With MACE-MPA-0 (machine-learned potential), we obtain for PbSi<sub>5</sub>C<sub>3</sub>Ge<sub>3</sub> (space group P3m1) a cell volume (Z = 1) of 193.9 Å³.
With r2SCAN, we obtain for TlNiS (space group P4/nmm) a cell volume (6 atoms) of 122.6 Å³.
Calculations on BaSr<sub>5</sub>Zn<sub>6</sub> (space group Cmmm) with r2SCAN yield a cell volume of 722.2 Å³, a number of atoms in the cell of 24 and a volume per atom of 30.09 Å³.
With optB86b-vdW, we obtain for Bi<sub>2</sub>O<sub>2</sub>Se (bismuth oxyselenide) (space group I4/mmm) a cell volume of 186.7 Å³ and a number of formula units Z of 2.
Calculations on Ca2CuGa3Al4 (space group P-4m2) with PET-OMat-S (machine-learned potential) yield a cell volume of 196.8 Å³ and a number of atoms in the cell of 10.
With PET-OMAD-S (machine-learned potential), we obtain for Cd<sub>3</sub>SSe<sub>2</sub> (space group I-4m2) a cell volume of 323.5 Å³ and a number of formula units Z of 2.
Calculations on antifluorite Li2Te (space group Fm-3m) with r2SCAN yield a cell volume of 278.3 Å³, a number of atoms in the cell of 12 and a volume per atom of 23.19 Å³.
Calculations on LaHg<sub>2</sub> (space group P6/mmm) with PBE yield a cell volume of 81.20 Å³ and a number of formula units Z of 1.
Calculations on SrZn<sub>2</sub> (space group P6/mmm) with r2SCAN yield a cell volume of 75.00 Å³ and a number of formula units Z of 1.
With PBE, we obtain for Nb<sub>2</sub>CN (space group P4/mmm) a cell volume (4 atoms) of 44.54 Å³.
Calculations on Sr-åkermanite (Sr2MgSi2O7) (space group P-421m) with SCAN yield a cell volume (24 atoms) of 328.1 Å³.
With r2SCAN, we obtain for NdB<sub>3</sub>O<sub>6</sub> (neodymium metaborate) (space group C2/c) a cell volume of 406.0 Å³ and a number of formula units Z of 4.